Calculated properties

We ran the study of doping limits (r2SCAN+rVV10, against HSE06's band edges) on Mg2CdTeSe2 (space group #44) and found that its p-type pinning level E_pin − E_VBM is -0.22 eV, its upper limit of the Fermi level under n-type doping, measured down from the CBM is -0.11 eV and its higher of the two doping limits, each measured into the gap from its band edge is -0.11 eV.